First-principles data

Calculations on AgInGeTe4 (I-4, no. 82) with r2SCAN+rVV10 shifted to the HSE06 gap yield a calculated onset above band gap of 0.15 eV, an onset of direct absorption at 10 per μm of 1.92 eV, a direct absorption at 589 nm of 32 per μm and an efficiency of an ideal solar cell 0.5 μm thick by direct absorption of 28.0 %.
With r2SCAN shifted to the HSE06 gap, we obtain for Rb2ReO4 (C2/m) a calculated onset above band gap of 0.27 eV, an onset of direct absorption at 10 per μm of 4.91 eV, a direct absorption at 589 nm of 0.00 per μm and an efficiency of an ideal solar cell 0.5 μm thick by direct absorption of 6.9 %.
Calculations on In3VF6 (Pnnm, no. 58) with r2SCAN+U shifted to the HSE06 gap yield a calculated onset above band gap of 0.50 eV, an onset of direct absorption at 10 per μm of 2.75 eV, a direct absorption at 589 nm of 0.00 per μm and an efficiency of an ideal solar cell 0.5 μm thick by direct absorption of 11.1 %.
Calculations on C14H14CoN8O2 (P2_1/c, no. 14) with r2SCAN+rVV10 shifted to the HSE06 gap yield a calculated onset above band gap of 0.08 eV, an onset of direct absorption at 10 per μm of 3.17 eV, a direct absorption at 589 nm of 0.00 per μm and an efficiency of an ideal solar cell 0.5 μm thick by direct absorption of 7.6 %.
With r2SCAN shifted to the HSE06 gap, we obtain for Ca3USc2P6 (C2/m, no. 12) a calculated onset above band gap of 0.10 eV, an onset of direct absorption at 10 per μm of 1.74 eV, a direct absorption at 589 nm of 31 per μm and an efficiency of an ideal solar cell 0.5 μm thick by direct absorption of 29.1 %.
With r2SCAN+rVV10 shifted to the HSE06 gap, we obtain for Tl4Pm3ErS8 (R-3m, no. 166) (remark: 4f levels left out) a calculated onset above band gap of 0.94 eV, an onset of direct absorption at 10 per μm of 3.76 eV, a direct absorption at 589 nm of 0.00 per μm and an efficiency of an ideal solar cell 0.5 μm thick by direct absorption of 3.4 %.
Calculations on AcON (C2/m, no. 12) with r2SCAN shifted to the HSE06 gap yield a calculated onset above band gap of 0.06 eV, an onset of direct absorption at 10 per μm of 2.29 eV, a direct absorption at 589 nm of 3.2 per μm and an efficiency of an ideal solar cell 0.5 μm thick by direct absorption of 20.7 %.
Calculations on Cu6NbVSe8 (P-42m, no. 111) with r2SCAN shifted to the HSE06 gap yield a calculated onset above band gap of 0.48 eV, an onset of direct absorption at 10 per μm of 2.44 eV, a direct absorption at 589 nm of 0.00 per μm and an efficiency of an ideal solar cell 0.5 μm thick by direct absorption of 13.0 %.